Simulation summary

Compound & Symmetry & Method & Result \\
\hline
orthorhombic Bi$_2$SnHg & Pmmn & DFT (PBEsol) & conventional cell volume (Z = 2) 229.1 Å³ \\
orthorhombic Co$_2$TaB$_4$ & Immm & r2SCAN meta-GGA & conventional cell volume (Z = 2) 116.9 Å³; volume per atom 8.350 Å³ \\
hexagonal PbIn$_2$ & P6/mmm & r2SCAN meta-GGA & conventional cell volume 84.69 Å³; number of formula units Z 1 \\
PbCaTi2O6 & P4/mmm & DFT (PBE) & conventional cell volume 121.0 Å³; number of formula units Z 1 \\
monoclinic Ge$_7$Se$_6$Te & C2/m & GAM & conventional cell volume (28 atoms) 772.9 Å³; volume per atom 27.60 Å³ \\
rock salt YSb & Fm$\bar{3}$m & r2SCAN meta-GGA & conventional cell volume (Z = 4) 239.7 Å³; volume per atom 29.96 Å³ \\
trigonal LaGdO$_3$ & P3m1 & DFT (PBEsol) & conventional cell volume 74.59 Å³; number of atoms in the cell 5 \\
hexagonal Sn$_2$Pd$_6$Si & P$\bar{6}$2m & r2SCAN meta-GGA & conventional cell volume (Z = 1) 144.8 Å³ \\